First-principles data

BaMgIrIn2 (space group P4/mmm) / r²SCAN / formation energy per atom: -0.5 eV per atom
Li2BaMg2Ge2 (space group R-3m) / r²SCAN / mean Bader basin volume V_Bader of Li: 3.9 Å³ / mean Bader basin volume V_Bader of Ba: 31.3 Å³ / mean Bader basin volume V_Bader of Mg: 8.0 Å³ / mean Bader basin volume V_Bader of Ge: 52.2 Å³